SrIn4 (space group Cmcm)
functional: r²SCAN
mean Bader basin volume (Sr): 20.4 Å³
mean Bader basin volume (In): 30.4 Å³

Mg2PtGa (space group P63/mmc)
functional: r²SCAN
mean Bader basin volume (Mg): 6.5 Å³
mean Bader basin volume (Pt): 38.4 Å³
mean Bader basin volume (Ga): 19.3 Å³

Ta3Nb2W (space group Imma)
functional: r²SCAN
mean Bader basin volume (Ta): 17.3 Å³
mean Bader basin volume (Nb): 16.8 Å³
mean Bader basin volume (W): 20.2 Å³

KPHSe3 (space group C2/m)
functional: r2SCAN+rVV10
mean Bader basin volume (K): 22.5 Å³
mean Bader basin volume (P): 14.9 Å³
mean Bader basin volume (H): 5.0 Å³
mean Bader basin volume (Se): 35.7 Å³

KGdSe4 (space group P4/nbm)
functional: r2SCAN+rVV10
mean Bader basin volume (K): 21.4 Å³
mean Bader basin volume (Gd): 17.0 Å³
mean Bader basin volume (Se): 30.5 Å³

Au5Al3 (space group Cm)
functional: r²SCAN
mean Bader basin volume (Au): 24.1 Å³
mean Bader basin volume (Al): 6.8 Å³

SrBi2O4 (space group C2/m)
functional: r2SCAN+rVV10
mean Bader basin volume (Sr): 16.9 Å³
mean Bader basin volume (Bi): 23.1 Å³
mean Bader basin volume (O): 15.3 Å³

Y3Mg3AuZn2 (space group P-62m)
functional: r²SCAN
mean Bader basin volume (Y): 18.6 Å³
mean Bader basin volume (Mg): 8.7 Å³
mean Bader basin volume (Au): 46.0 Å³
mean Bader basin volume (Zn): 38.2 Å³

CaFeB (space group P4/nmm)
functional: r2SCAN+rVV10
mean Bader basin volume (Ca): 19.9 Å³
mean Bader basin volume (Fe): 12.0 Å³
mean Bader basin volume (B): 16.3 Å³

Hf4Fe2Bi5 (space group P2/m)
functional: r2SCAN+rVV10
mean Bader basin volume (Hf): 16.7 Å³
mean Bader basin volume (Fe): 15.8 Å³
mean Bader basin volume (Bi): 39.8 Å³

La2Ru3Si (space group R-3m)
functional: r²SCAN
mean Bader basin volume (La): 19.3 Å³
mean Bader basin volume (Ru): 19.0 Å³
mean Bader basin volume (Si): 15.0 Å³

Tl2FeP2O6 (space group C2/m)
functional: r2SCAN+U
mean Bader basin volume (Tl): 24.5 Å³
mean Bader basin volume (Fe): 10.0 Å³
mean Bader basin volume (P): 5.3 Å³
mean Bader basin volume (O): 14.2 Å³